Simulation summary

Compound & Symmetry & Theory & Result \\
\hline
cubic diamond (C) & - & WC & cell volume (8 atoms) 46.06 Å³ \\
KSiAsTe & P2_1/c, monoclinic & r2SCAN & cell volume 525.9 Å³; number of atoms in the cell 16 \\
Zn2MoSiN4 & P6_3/mmc, hexagonal & r2SCAN & cell volume 157.6 Å³; number of formula units Z 2; volume per atom 9.850 Å³ \\
Au5InGe & P4/mmm, tetragonal & PBEsol & cell volume (Z = 1) 128.5 Å³; volume per atom 18.35 Å³ \\
Bi3(TeO6)(BO3) & P6_3, hexagonal & revPBE+D3 & cell volume 393.7 Å³; number of formula units Z 2 \\
TlInCl4Br2 & P1, triclinic & PET-OMat-S+D3(BJ) (machine-learned potential) & cell volume (Z = 1) 235.1 Å³ \\
WSiC2 & R3m, rhombohedral & PET-OMat-S (machine-learned potential) & cell volume (hexagonal axes, 12 atoms) 140.5 Å³; volume per atom 11.71 Å³ \\
SrPdPtAl2 & P4/nmm & r2SCAN & cell volume (Z = 2) 198.1 Å³; volume per atom 19.81 Å³ \\
Ti2V3C4 & C2/m, monoclinic & r2SCAN & cell volume (18 atoms) 184.7 Å³; volume per atom 10.26 Å³ \\
Tl2Se2S & Cmc2_1, orthorhombic & r2SCAN+rVV10 & cell volume (20 atoms) 565.6 Å³ \\
TaRu2Ge & Fm-3m, cubic & r2SCAN & cell volume 234.3 Å³; number of formula units Z 4; volume per atom 14.65 Å³ \\
AsSe2 & C2/m, monoclinic & HSE06+D3(BJ) & cell volume 283.9 Å³; number of formula units Z 4; volume per atom 23.66 Å³ \\
V9Ir & C2/m, monoclinic & PBEsol & cell volume 258.9 Å³; number of atoms in the cell 20 \\
La2RuAlO6 & P4/mmm, tetragonal & PBE & cell volume (10 atoms) 118.6 Å³; volume per atom 11.86 Å³ \\
MoNiP8 & P-31c, trigonal & r2SCAN & cell volume 295.0 Å³; number of atoms in the cell 20 \\
eulytite (Bi4Si3O12) & - & MACE-MPA-0 (machine-learned potential) & cell volume 1135 Å³; number of atoms in the cell 76 \\
Mn3(P2O7)2 & P-1, triclinic & r2SCAN+U & cell volume (21 atoms) 274.5 Å³ \\
LiSn & P2/m, monoclinic & r2SCAN & cell volume (Z = 3) 123.3 Å³ \\
Cu6Pd4Po4Te7 & P-3m1, trigonal & r2SCAN & cell volume (21 atoms) 474.2 Å³; volume per atom 22.58 Å³ \\
Co4Cu & I4/m, tetragonal & r2SCAN & cell volume (10 atoms) 109.2 Å³; volume per atom 10.92 Å³ \\
ScAlSi & Cmcm, orthorhombic & r2SCAN & cell volume (12 atoms) 206.2 Å³ \\
NbWGe4 & P4/mmm, tetragonal & MACE-MPA-0 (machine-learned potential) & cell volume (6 atoms) 95.90 Å³ \\
Mo3P7 & Im-3m, cubic & r2SCAN & cell volume 607.2 Å³; number of atoms in the cell 40 \\
Ag2SnSbTe4 & P2/m, monoclinic & r2SCAN+rVV10 & cell volume 220.0 Å³; number of atoms in the cell 8 \\